Calculations on a Pt(110) [Fm-3m]/V₅Si₃(110) [I4/mcm] junction, fit 2 with r2SCAN+rVV10 yield a work of separation W_sep of 5.44 J/m², a shortest distance across the interface of 2.29 angstrom and a work function difference (Pt minus V₅Si₃) of 1.31 eV.

With r2SCAN+rVV10, we obtain for an Au(111) coating on NbB(010) a work of separation W_sep of 3.52 J/m², a work of adhesion (capped at twice the metal surface energy) of 2.45 J/m², a contact angle θ of 0 deg and an interface spacing of 2.34 angstrom.

With r2SCAN+rVV10, we obtain for I4/mmm Ca4Sb2O(001) on P21/c TaON(11-1) a work of separation W_sep of 0.80 J/m², a shortest distance across the interface of 2.29 angstrom and a potential step due to the interface dipole of -0.21 eV.

With r2SCAN+rVV10, we obtain for a Cs(111) [Im-3m]/BN(0001) [P6₃/mmc] junction (remark: this method failed a lab check: work of separation) a work of separation W_sep of 0.13 J/m².

With r2SCAN+rVV10, we obtain for Pnma SrRuO3(100) on F-43m SiC(110) (remark: this method failed a lab check: work of separation) a work of separation W_sep of 3.98 J/m².

Calculations on a Ba₂SnO₄(001) [I4/mmm]/Ga₂O₃(100) [C2/m] junction with r2SCAN+rVV10 yield a work of separation W_sep of 0.82 J/m², a shortest distance across the interface of 1.98 angstrom and a potential step due to the interface dipole of -2.31 eV.

With r2SCAN+rVV10, we obtain for Amm2 KNbO3(010) on P21/c SrNb2O6(010) a work of separation W_sep of 1.80 J/m², a shortest distance across the interface of 1.91 angstrom and a potential step due to the interface dipole of -1.66 eV.

With r2SCAN+rVV10, we obtain for Pmmn Cu3Sn(021) on R-3m Bi2Te2S(0001) (remark: this method failed a lab check: work of separation) a work of separation W_sep of 0.52 J/m².